formula	space group	theory	result
LiBiHg2S4	I-42m	r2SCAN+rVV10	mean Bader charge (Li) 0.88 e; mean Bader charge (Bi) 1.31 e; mean Bader charge (Hg) 0.58 e; mean Bader charge (S) -0.84 e
C₂₂H₁₈CuEr₂N₂O₁₈	P-1, no. 2	r2SCAN+rVV10	elastic constant (C44) 9.9 GPa; elastic constant (C55) 18.2 GPa; elastic constant (C66) 13.2 GPa; elastic constant (C14) -0.6 GPa; elastic constant (C15) 15.9 GPa; elastic constant (C16) 5.0 GPa